r2SCAN gives elpasolite K2NaLuF6 a field gradient Vzz (K) of 0.00 ×10²¹ V/m², a field gradient Vzz (Na) of 0.00 ×10²¹ V/m², a field gradient Vzz (Lu) of 0.00 ×10²¹ V/m², a field gradient Vzz (F) of 0.42 ×10²¹ V/m² and a field gradient's asymmetry (F) of 0.00.
r2SCAN predicts that CoSi on Si(110), with segregated Ag has an interface energy of 1.65 J/m².
HSE06 predicts that CsTlSnCl5Br [Imm2, No. 44] has an energy of formation of -1.34 eV per atom.
r2SCAN gives a C49-TiSi2/O-terminated diamond(001) Schottky contact an interface energy of -5.12 J/m².
r2SCAN gives La5Al2Ge [I4/mcm, No. 140] a log moment slope with log volume of 9.54 and a hydrostatic bulk modulus of 46.0 GPa.
r2SCAN gives Sc5Zr [P-62m, No. 189] a bulk modulus of 62 GPa.
r2SCAN with HSE06 band edges predicts that a tantalum monovacancy in Ca4Ta2O9 [P21/c, No. 14] (Wyckoff 4e, fractional coordinates (0.17, 0.51, 0.34), defect formation energy minimized over allowed chemical potentials) has a formation energy with Fermi level at valence band top (charge +3) of 2.58 eV, a formation energy with Fermi level at valence band top (charge +2) of 3.30 eV, a formation energy with Fermi level at valence band top (charge 0) of 5.94 eV, a formation energy with Fermi level at valence band top (charge -1) of 7.54 eV, a formation energy with Fermi level at valence band top (charge -2) of 10.38 eV and a formation energy with Fermi level at valence band top (charge -3) of 12.58 eV.
PBEsol predicts that Al2W5 [R-3m] (remark: without LO-TO splitting) has a top optical phonon of 323 cm⁻¹.
r2SCAN with HSE06's opening predicts that amorphous SiO2/largely crystalline HfO2 with an oxide layer of 75% Ti and 25% W (remark: a learned potential made the glass) has a calculated slab gap of 3.989 eV.
r2SCAN gives Eu3Ga2P4 [C2/c] a permittivity at 633 nm (ε1) of 11 and a permittivity at 633 nm (ε2) of 3.2.
r2SCAN+rVV10 gives C10H9ClO3 [P-1, No. 2] an electron mass (at 19° from a) of 2.1 m_e, an electron mass (at 8° from [11−1]) of 8.5 m_e and an electron mass (at 27° from the normal to the ac plane) of 28 m_e.
r2SCAN+rVV10 predicts that orthorhombic TiSi(001) deposited on cubic InAs(110) has a shortest distance across of 2.38 Å and an interface dipole of -0.493 eV.